Simulation summary

Compound  Symmetry  System  Functional  Remark  Result  observed
HfTi3Co2Au2  Cm  -  mBEEF  -  density of states within about 0.4 eV of the Fermi energy 0.760 states/eV per atom  -
Co2PtNi3 intermetallic  P3m1, trigonal  -1.2% (0001) biaxial strain  r²SCAN  -  net magnetization 1.03 μ_B/atom  -
As2Be3Po2Si  P-4m2, tetragonal  -  r²SCAN+rVV10  -  formation energy per atom -0.17 eV atom⁻¹  -
cadmium zinc sulfide (Cd2Zn3S5)  C2, monoclinic  -  HSE  -  calculated bandgap 2.69 eV  -
B3CsGeO7  Pna2_1, orthorhombic  -  r²SCAN  -  formation energy per atom -2.40 eV atom⁻¹  -
germanium monotelluride  Pnma, orthorhombic  conduction-band electrons  r²SCAN+SOC  The undoped crystal's own electrons and holes change the coefficient by 10 μV/K or more up to 10¹⁹ per cm³ at 600 K and up to 10¹⁹ at 900 K, and the second set's often at heavier doping and lower temperature too. Those values hang on the gap, and on giving electrons and holes the same relaxation time. r2SCAN usually makes a gap too narrow. HSE06 gives these bands a gap of 0.48 eV  Seebeck coefficient α for a doping density of 1e+18/cm³ at 300 K -450 μV K⁻¹; Seebeck coefficient α for a doping density of 1e+19/cm³ at 300 K -260 μV K⁻¹; Seebeck coefficient α for a doping density of 1e+20/cm³ at 300 K -87 μV K⁻¹; Seebeck coefficient α for a doping density of 1e+21/cm³ at 300 K -30 μV K⁻¹  -
lanthanum copper plutonium sulfide (LaCuPuS4)  P-1, triclinic  -  r²SCAN  -  magnetisation μ0M 0.39 T  -
alpha-niobyl phosphate  -  -  r²SCAN  -  vibrational free energy F_vib at T = 50 K 91 meV atom⁻¹; vibrational free energy F_vib at T = 100 K 90 meV atom⁻¹; vibrational free energy F_vib at T = 200 K 83 meV atom⁻¹; vibrational free energy F_vib at T = 298 K 70 meV atom⁻¹; vibrational free energy F_vib at T = 600 K -1 meV atom⁻¹; vibrational free energy F_vib at T = 1000 K -148 meV atom⁻¹  -
barium strontium nickel germanide (BaSrNiGe)  R3m, rhombohedral  -  r²SCAN+rVV10  -  average QTAIM charge of Ba 0.90 e; average QTAIM charge of Sr 0.89 e; average QTAIM charge of Ni -0.66 e; average QTAIM charge of Ge -1.13 e  -
cesium holmium manganese chloride (CsHoMnCl6)  P312, trigonal  -  r²SCAN+U+rVV10 shifted to the HSE06 gap  -  ordinary index no at 589 nm (E ⊥ c) 1.67; refractive index n in the crystallographic c direction at λ = 589 nm 1.66  -
strontium iron nitride (SrFeN3)  Cmcm, orthorhombic  -  r²SCAN  -  energy above the ground-state hull 0.0 meV atom⁻¹; cohesion energy 4.66 eV atom⁻¹; density 4.46 g/cm3  -
BiSb2Te  R3m  -  r²SCAN+rVV10  -  charge-current spin polarization Pj (majority spin positive) 0.00 %; root-mean-square Fermi speed ⟨v_F²⟩^(1/2) 12.26 10⁵ m/s; smallest unscreened plasma frequency for any polarisation direction 8.70 eV; product of bulk resistivity and electron mean free path 8.2 10⁻¹⁶ Ω m²; ρ × λ (best axis) 8.0 10⁻¹⁶ Ω m²; (ρλ)_max (worst axis) 8.4 10⁻¹⁶ Ω m²  -
CsNp(SO4)2  P21/c  -  HSE  -  calculated direct gap Eg^dir 4.10 eV  -
La3Pd4Ga2  C2/m  -  r²SCAN  -  average Bader volume of La 23.1 Å³; average Bader volume of Pd 22.8 Å³; average Bader volume of Ga 19.7 Å³  -
LuO8PSbY  I-4m2, tetragonal  -  GGA-PBEsol  -  calculated bandgap 2.83 eV  -
double perovskite CuIrLa2O6  P2_1/c, monoclinic  -  r²SCAN  -  shortest Cu–O distance 1.98 angstrom; shortest Ir–O distance 2.01 angstrom; shortest La–O distance 2.41 angstrom  -
super-Cmcm indium(III) antimonide  -  -1.2% uniaxial strain parallel to [001]  MACE-MPA-0 (machine-learned potential)  doubtful: it relaxed to a cell whose proportions differ from the given one's by over 8%  total energy per atom referenced to zero strain 0.339 meV atom⁻¹; stress along the uniaxial loading direction (positive for tension) -0.317 GPa  -
strontium calcium aluminum antimonide (Sr2CaAl2Sb4)  C2/m, monoclinic  -  r²SCAN+rVV10  -  46 component of the elastic stiffness tensor in Voigt notation -1.8 GPa  -
Se2Sn3Te  Immm, orthorhombic  -  r²SCAN+rVV10  -  electric field gradient Vzz at Te -4.56 ×10²¹ V/m²; EFG asymmetry parameter η at the Te site 0.27; electric field gradient Vzz at Se 1.59 ×10²¹ V/m²; EFG asymmetry parameter η at the Se site 0.33  -
barium sulphate  I4_1/amd, tetragonal  -  r²SCAN shifted to the HSE06 gap  -  static refractive index n(0) 1.67; electronic contribution to the dielectric constant 2.80; real refractive index (589 nm) 1.69; optical birefringence (λ → ∞) 0.010; birefringence at 589 nm 0.010; reciprocal dispersive power 75  BaSO4 (barite): refractive index = 1.636 (single value listed for biaxial crystal); BaSO4 (barite, Pnma): size of the birefringence = 0.012 (at 589 nm, approximate value)
scandium nickel antimonide (Sc12Ni5Sb)  Immm, orthorhombic  -  r²SCAN  -  electronic density of states at the Fermi level N(EF) 0.78 per eV per atom  -
calcium magnesium nitride  P-3m1, trigonal  Ca on the Mg site  DD-RSH-CAM  -  (+/0) CTL above the VBM 0.42 eV; (+/0) CTL below the CBM 3.25 eV  -
caesium aluminate  Fd-3m, cubic  -  r²SCAN  -  vibrational free energy F_vib at T = 50 K 64 meV atom⁻¹; vibrational free energy F_vib at T = 100 K 61 meV atom⁻¹; vibrational free energy F_vib at T = 200 K 45 meV atom⁻¹; vibrational free energy F_vib at T = 298 K 22 meV atom⁻¹; vibrational free energy F_vib at T = 600 K -84 meV atom⁻¹; vibrational free energy F_vib at T = 1000 K -280 meV atom⁻¹  -
distorted antiperovskite AsCa3N  -  O incorporated on the N sublattice  DD-RSH-CAM  further charges may be stable  (+/0) CTL above the VBM 1.92 eV; (+/0) CTL below the CBM 0.00 eV  -
Sc2MnNi intermetallic  P4/mmm, tetragonal  -  HSE  -  density of states within about 0.2 eV of the Fermi energy 0.511 states/eV per atom; spin polarization ratio near the Fermi energy 7.24 %; highest spin moment of any atom 4.348 Bohr magnetons  -
UNi2Al3  P6/mmm  -  r²SCAN  -  shortest Ni–Al distance 2.51 angstrom; shortest U–Ni distance 3.00 angstrom  -
Cu3MnS2Se2  C2, monoclinic  at a temperature of 300 K  r²SCAN  -  frequency at which the normalised accumulated lattice thermal conductivity reaches 50% 36 cm^-1; frequency at which the normalised accumulated lattice thermal conductivity reaches 90% 72 cm^-1  -
lanthanum platinum phosphide (LaPtP)  P-6m2, hexagonal  -  GGA-PBEsol  -  lowest optical phonon frequency at Γ (imaginary shown as negative) 38.80 cm^-1; ρab (phonon-limited, 300 K) 53.18 μΩ cm; e-ph resistivity at 300 K (I ∥ c) 64.03 μΩ cm; λe-ph 0.324; mean free path le of conduction electrons at 300 K 6.034 nm  -
Bi2O8SSb4  P-1, triclinic  -  HSE  -  V/N 21.7 Å^3/atom  -
thallium vanadium fluoride (Tl2VF6)  C2/m, monoclinic  -  HSE  -  calculated direct gap Eg^dir 3.12 eV; calculated band-gap energy (incl. SOC) 3.05 eV  -
hafnium zirconium carbide (HfZrC)  C2/m, monoclinic  -  r²SCAN  -  formation energy per atom -0.72 eV atom⁻¹  -
MgZr6Zn23  Fm-3m  -  r²SCAN  -  formation energy per atom -0.29 eV atom⁻¹  -